1. GaYBa2S5 (space group #36): r2SCAN+rVV10 and r2SCAN elastic constant (C11) 104 GPa, elastic constant (C12) 29.3 GPa, elastic constant (C13) 33.9 GPa, elastic constant (C22) 62.0 GPa, elastic constant (C23) 37.1 GPa, elastic constant (C33) 64.9 GPa
2. SrBr2 (space group Pnma): r2SCAN+rVV10 elastic constant (C11) 39.7 GPa, elastic constant (C12) 15.6 GPa, elastic constant (C13) 17.2 GPa, elastic constant (C22) 32.3 GPa, elastic constant (C23) 14.7 GPa, elastic constant (C33) 44.8 GPa